Simulation summary

Calculations on Ca7Ge in Cmcm, #63 with PBE yield a unit-cell volume (Z = 4) of 1211 Å³ and a volume per atom of 37.85 Å³.

With PBEsol, we obtain for CdZn7Se8 in P3m1, #156 a unit-cell volume of 370.2 Å³, a number of formula units Z of 1 and a volume per atom of 23.14 Å³.